DFT results

r2SCAN+rVV10 predicts that CsAgThTe3 in Cmcm has an average Cs Bader charge of 0.78 e, an average Ag Bader charge of 0.02 e, an average Th Bader charge of 2.05 e and an average Te Bader charge of -0.95 e.

PBEsol+DMFT gives orthorhombic MnNi<sub>3</sub>Te<sub>2</sub>Se<sub>2</sub> in Cmm2 a max. long-lived d moment (PM state) of 0.572 Bohr magnetons, a maximum short-time (τ = 0) d-shell moment of 2.356 Bohr magnetons and a m*/m<sub>band</sub> of 1.286.

DFT (r2SCAN) gives cubic ScMgAuGa intermetallic in F-43m a volume-normalised absorption cross-section of a small spherical particle in water over 400–700 nm of 16 μm²/μm³ and a volume-normalised absorption cross-section of a small spherical particle in water over 700–1350 nm of 6.2 μm²/μm³.

r2SCAN+rVV10 predicts that amorphous Zn60Ge20W20 oxide (remark: a learned potential made the glass) has a mass density (ρ) of 5.72 g/cm^3.

r2SCAN+rVV10 predicts that monoclinic barium copper sulfide (Ba<sub>2</sub>Cu<sub>2</sub>S<sub>3</sub>) in C2/m has an average volume per atom of 25.4 Å3/atom.

DFT (r2SCAN) gives tetragonal PdAuIn<sub>2</sub> intermetallic in P4/mmm (P = 15 GPa) a softest optical mode frequency at q = 0 (negative if unstable) of 79.98 cm^-1.

DFT (r2SCAN) gives tetragonal Li<sub>2</sub>Mg<sub>3</sub>Ir<sub>2</sub>Al intermetallic in P-4m2 a real permittivity ε′ at 633 nm of -11 and an optical dielectric constant (imaginary part, 633 nm) of 15.

hybrid DFT (HSE06) predicts that monoclinic ordered Sr<sub>0.5</sub>Ca<sub>0.5</sub>LaAgS<sub>3</sub> in Pm has an enthalpy of formation of -1.77 eV atom⁻¹.

DFT (r2SCAN) predicts that orthorhombic strontium magnesium silicide (SrMg<sub>3</sub>Si<sub>3</sub>) in Cmcm has an imaginary part of the interband dielectric function at 0.5 eV of 14, an imaginary part of the interband dielectric function at 0.75 eV of 13, an imaginary part of the interband dielectric function at 1 eV of 5.3, an imaginary part of the interband dielectric function at 1.25 eV of 6.0, an imaginary part of the interband dielectric function at 1.5 eV of 7.0 and an imaginary part of the interband dielectric function at 2 eV of 12.

r2SCAN+rVV10 gives Fd-3m ZnAl2O4(111) on Cm AlGa3N4(010) [wurtzite (11-20)] a shortest film–substrate distance of 1.78 Å.

r2SCAN+rVV10 gives rock-salt magnesium oxide (100) covered by L10 platinum manganese (101), coincidence cell 2 a shortest film–substrate distance of 2.12 Å and an interface dipole potential step ΔV of 1.81 eV.

r2SCAN+rVV10 predicts that β-Sb2Te3 in C2/m has an imaginary part of the interband dielectric function at 3 eV of 7.7 and an imaginary part of the interband dielectric function at 5 eV of 2.1.